Simulation summary

Q: What does r2SCAN+DMFT at 600 K with no U on the anions give for ilmenite-type NiO₃Ti (double counting: following, bands: r2scan, kelvin: 600, wavelength: 633)?
A: The theoretical paramagnetic bandgap E_g in the dynamical mean-field theory optics calculation is 3.2 eV, the reflectance at a wavelength of 633 nm from dynamical mean-field theory is 17 %, the optical absorption coefficient α at λ = 633 nm (DMFT) is 0.0 per μm, the photon energy at which an insulator's DMFT absorption coefficient reaches 5 μm⁻¹ is 3.2 eV and the solar-weighted absorptance of the 200-nm-thick insulator film from dynamical mean-field theory is 4 %.